Calculated properties

We ran r2SCAN+rVV10 with independent particles and HSE06's gap on Mo2SiTeSe5 (space group P2, no. 3) and found that its spread of the onset of absorption between polarisations is 0.83 eV, its electronic permittivity by independent particles is 9.00, its limiting solar efficiency of a film 500 nm thick is 27.4 % and its absorption coefficient at 589 nm is 8.88 per μm.
We ran r2SCAN with independent particles and G0W0's gap on Tl3F5 (space group Pnma, no. 62) (gap: G0W0, wavelength: 589, thickness: 500) and found that its spread of the onset of absorption between polarisations is 0.35 eV, its absorption coefficient at 589 nm is 0.00 per μm, its limiting solar efficiency of a film 500 nm thick is 0.0 %, its electronic permittivity by independent particles is 3.19 and its Abbe number is 36.3.
When Sb4B2O9 (space group P21, no. 4) (gap: HSE06, wavelength: 589, thickness: 500) is calculated with r2SCAN with independent particles and HSE06's gap, the spread of the onset of absorption between polarisations is 0.33 eV, the absorption coefficient at 589 nm is 0.00 per μm, the limiting solar efficiency of a film 500 nm thick is 0.0 %, the electronic permittivity by independent particles is 2.79 and the Abbe number is 23.8.